NaBiMoReO8 (space group I-4, tetragonal) / r2SCAN+U / splitting between the top valence band and the next same-spin band: 2.62 eV
CaNiNpO6 (space group C2/c, monoclinic) / r2SCAN+U / splitting between the top valence band and the next same-spin band: 0.01 eV
CaFeSi2O6 (space group C2/c, monoclinic) / r2SCAN+U / splitting between the top valence band and the next same-spin band: 0.14 eV
Ag2Cu(SeO3)2 (space group C2/m, monoclinic) / r2SCAN+rVV10 / splitting between the top valence band and the next same-spin band: 0.20 eV
Sr2FeO3Br (space group P4/nmm, tetragonal) / r2SCAN+U+rVV10 / splitting between the top valence band and the next same-spin band: 0.00 eV
Li8TcO6 (space group R-3, rhombohedral) / r²SCAN / splitting between the top valence band and the next same-spin band: 0.05 eV
RbNaMnBr4 (space group P21/m) / r2SCAN+U+rVV10 / splitting between the top valence band and the next same-spin band: 0.34 eV
NiPO4 (space group Pna21) / r2SCAN+U / splitting between the top valence band and the next same-spin band: 0.00 eV
K2Cr2SnS6 (space group C2/m, monoclinic) / r²SCAN / splitting between the top valence band and the next same-spin band: 0.00 eV
C32H28CuN4O8 (space group P-1) / r2SCAN+rVV10 / splitting between the top valence band and the next same-spin band: 0.08 eV / energy separation between the spin-up and spin-down valence-band maxima: 0.10 eV
NaNpO2(AsO4) (space group P-1) / r²SCAN / splitting between the top valence band and the next same-spin band: 0.24 eV / energy separation between the spin-up and spin-down valence-band maxima: 0.82 eV
LaIr2O6 (space group P-31m) / r²SCAN / splitting between the top valence band and the next same-spin band: 0.00 eV
KPb2MoF8 (space group P2/m, monoclinic) / r2SCAN+U / splitting between the top valence band and the next same-spin band: 0.00 eV
C18H12CoN2S2 (space group P21/c, monoclinic) / r2SCAN+rVV10 / splitting between the top valence band and the next same-spin band: 0.00 eV
RaMn2P2 (space group I4/mmm, tetragonal) / r²SCAN / splitting between the top valence band and the next same-spin band: 0.00 eV
Mn15O20Br6 (space group Fm-3m, cubic) / r2SCAN+U / splitting between the top valence band and the next same-spin band: 0.19 eV
Mn2CrTi3(PO4)6 (space group R3) / r2SCAN+U / splitting between the top valence band and the next same-spin band: 1.92 eV / energy separation between the spin-up and spin-down valence-band maxima: 2.00 eV
K2CeMnO4 (space group P2/m, monoclinic) / r2SCAN+U / splitting between the top valence band and the next same-spin band: 0.00 eV
Sr2AlOsO6 (space group Fm-3m) / r²SCAN / splitting between the top valence band and the next same-spin band: 0.48 eV
Mn2NbO3(PO4) (space group Cm, monoclinic) / r2SCAN+U / splitting between the top valence band and the next same-spin band: 0.07 eV
YbBiGeO5 (space group Pbca, orthorhombic) / r²SCAN / splitting between the top valence band and the next same-spin band: 0.00 eV
CaIrAsO6 (space group P-31c) / r²SCAN / splitting between the top valence band and the next same-spin band: 0.49 eV
Fr2NiCl5 (space group P4/mmm) / r2SCAN+U+rVV10 / splitting between the top valence band and the next same-spin band: 0.00 eV
MnFe2F8 (space group I-42m, tetragonal) / r2SCAN+U / splitting between the top valence band and the next same-spin band: 0.35 eV